Simulation summary

compound; space group; theory; remark; result
H₄GeNCl₃; R3; vdW-DF2; -; "cell volume V (hexagonal axes) 507.5 Å³; number of atoms in the cell 27"
CdGe₂Cl₆; P3̄m1; rev-vdW-DF2; -; cell volume V (9 atoms) 228.4 Å³
Pd₅Sn; C2; AM05; -; "unit cell volume 183.6 Å³; number of atoms in the cell 12"
CuHgS₂; I4̄2d; HSE06; -; "cell volume V (16 atoms) 340.8 Å³; volume per atom 21.30 Å³"
PtGeSe2; P4mm; rVV10; -; "conventional cell volume 92.38 Å³; number of formula units Z 1"
NaC₂Se₂; C2/m; PBEsol+D3; -; "unit cell volume 465.3 Å³; number of atoms in the cell 20"
WS2; P63/mmc; GFN1-xTB (tight binding); -; unit-cell volume (6 atoms) 102.5 Å³
Ba₂BiInO₆; C2/m; r2SCAN; -; cell volume (Z = 2) 303.2 Å³
MnCoF6; R-3; MACE-MPA-0 (machine-learned potential); not the ground state; "unit cell volume (hexagonal axes, 24 atoms) 312.5 Å³; volume per atom 13.02 Å³"
bcc sodium; -; MACE-MPA-0 (machine-learned potential); -; unit cell volume (2 atoms) 73.23 Å³
tetragonal Nb₅Ge₃; -; HSE06+D3; -; cell volume (Z = 4) 504.3 Å³
ScPd₄In; C2/m; r2SCAN; -; "conventional cell volume (Z = 2) 197.2 Å³; volume per atom 16.43 Å³"